DFT results

formula; space group; case; theory; result
monoclinic F1 O2 Rb1 Se1; P21/m; (001) plane strained biaxially by +1.6%; r2SCAN meta-GGA; "strain energy 1.038 meV/atom; direction-averaged in-plane stress σip (positive for tension) 0.740 GPa"
hexagonal In1 Mn1; P6/mmm; uniaxially strained by -2% along [11-20]; PBEsol+SOC; net magnetization 1.54 μB per atom